Computed values

With DFT-r2SCAN, we obtain for Hf2InN (P63/mmc) a conventional cell volume of 133.9 Å³ and a number of formula units Z of 2.
With DFT-PBEsol, we obtain for beta-germanium(IV) nitride (#176) a unit-cell volume (Z = 2) of 173.0 Å³.
Calculations on B1 aluminum nitride with DFT-r2SCAN yield a unit-cell volume of 65.63 Å³ and a number of atoms in the cell of 8.
Calculations on CuPt11O16 (copper platinum oxide) (#121) with DFT-r2SCAN yield a conventional cell volume (Z = 2) of 692.2 Å³ and a volume per atom of 12.36 Å³.
With PET-OMAD-S (machine-learned potential), we obtain for Pt3Ag7 (Pmm2) a unit cell volume of 160.2 Å³, a number of formula units Z of 1 and a volume per atom of 16.02 Å³.
Calculations on Ge3O8Zr (#21) with PET-OMat-S (machine-learned potential) yield a conventional cell volume of 283.0 Å³, a number of atoms in the cell of 24 and a volume per atom of 11.79 Å³.
Calculations on HfV4N5 (hafnium vanadium nitride) (#71) with DFT-r2SCAN yield a cell volume of 187.7 Å³, a number of formula units Z of 2 and a volume per atom of 9.383 Å³.
With DFT-PBE, we obtain for ZrAs (P63/mmc) a unit-cell volume of 84.00 Å³ and a number of formula units Z of 2.